Pt4Si (space group P4/nmm) was studied in r2SCAN+rVV10, where its ω$_p$,mid/ω$_p$,max (principal values) equals 1, its α$_{sol}$ (flat surface) equals 34 %, its visible light transmission (VLT) at 10 nm film thickness equals 26 %, its LSPR quality factor −ε′/ε″ (λ = 633 nm) equals 0.46, its R at 633 nm equals 63 % and its reflectance difference between polarizations at 633 nm equals 9 points.
Within DFT (r2SCAN), Hf2 N1 Zn1 (space group P6$_3$/mmc) is found to have an ω$_p$,mid/ω$_p$,max (principal values) of 1, an α$_{sol}$ (flat surface) of 45 %, a visible light transmission (VLT) at 10 nm film thickness of 26 %, a LSPR quality factor −ε′/ε″ (λ = 633 nm) of 0.00, a R at 633 nm of 53 % and a reflectance difference between polarizations at 633 nm of 1 points.
MnRhZn6 (space group P4/mmm) was studied in DFT (r2SCAN), where its ω$_p$,mid/ω$_p$,max (principal values) equals 1, its α$_{sol}$ (flat surface) equals 36 %, its visible light transmission (VLT) at 200 nm film thickness equals 0.00 %, its LSPR quality factor −ε′/ε″ (λ = 555 nm) equals 0.61, its R at 555 nm equals 64 % and its reflectance difference between polarizations at 555 nm equals 10 points.
Te4 Y3 (space group R3m) was studied in DFT (r2SCAN), where its ω$_p$,mid/ω$_p$,max (principal values) equals 1, its α$_{sol}$ (flat surface) equals 68 %, its LSPR quality factor −ε′/ε″ (λ = 1550 nm) equals 0.00, its R at 1550 nm equals 44 % and its reflectance difference between polarizations at 1550 nm equals 2 points.
La2Te (space group I4/mmm) was studied in r2SCAN+rVV10, where its ω$_p$,mid/ω$_p$,max (principal values) equals 1 and its α$_{sol}$ (flat surface) equals 42 %.
Within r2SCAN+rVV10, Ho2FeAl3 (space group R-3m) is found to have an ω$_p$,mid/ω$_p$,max (principal values) of 0.90, an α$_{sol}$ (flat surface) of 42 %, a visible light transmission (VLT) at 10 nm film thickness of 25 %, a LSPR quality factor −ε′/ε″ (λ = 633 nm) of 0.06, a R at 633 nm of 54 % and a reflectance difference between polarizations at 633 nm of 0 points.